DFT results

According to r²SCAN, Ba₂Sc₂O₅ (C2/m) has an average distance from the Sc site to its 5 nearest neighbors of 2.073 Å.